Calculated properties

According to r²SCAN shifted to the HSE06 gap, Ag2TiSnS4 (Pmn21) has a refractive index n_a at 589 nm of 4.18, an index of refraction along b at a wavelength of 589 nm of 3.48 and an index of refraction along c at a wavelength of 589 nm of 3.47. At the r²SCAN+rVV10 shifted to the HSE06 gap level, rhombohedral K3Nd3S8U (R-3m, rhombohedral) shows a refractive index perpendicular to the c axis at 589 nm of 2.20 and an index of refraction along c at a wavelength of 589 nm of 2.00. According to r²SCAN+U shifted to the HSE06 gap, monoclinic CaF5Ni (C2/c, monoclinic) has an index of refraction along c at a wavelength of 589 nm of 1.51, an index of refraction along b at a wavelength of 589 nm of 1.60 and a refractive index along a* (λ = 589 nm) of 1.63. According to r²SCAN+rVV10 shifted to the HSE06 gap, YPoBr (Pmmn) has a refractive index n_a at 589 nm of 2.88, an index of refraction along b at a wavelength of 589 nm of 3.26 and an index of refraction along c at a wavelength of 589 nm of 2.51. At the r²SCAN shifted to the HSE06 gap level, SmPuN2Br (P21/m) shows an index of refraction along b at a wavelength of 589 nm of 2.89, a principal refractive index at 589 nm (32° from a) of 2.37 and a refractive index at 13° from [001] at a wavelength of 589 nm of 2.63. According to r²SCAN shifted to the HSE06 gap, monoclinic BiF7Sn (P21/c, monoclinic) has a refractive index at 589 nm normal to the ab plane of 1.60, an index of refraction along b at a wavelength of 589 nm of 1.60 and a refractive index n_a at 589 nm of 1.62. At the r²SCAN shifted to the HSE06 gap level, Bi3(Se2O5)(SeO3)3F (P21) shows a principal refractive index at 589 nm (32° from a) of 2.00, an index of refraction along b at a wavelength of 589 nm of 2.02 and a refractive index at 39° from [001] at a wavelength of 589 nm of 2.05. At the r²SCAN+rVV10 shifted to the HSE06 gap level, tetragonal EuH2I2Sr (P4mm, tetragonal) shows a refractive index perpendicular to the c axis at 589 nm of 2.07 and an index of refraction along c at a wavelength of 589 nm of 2.06.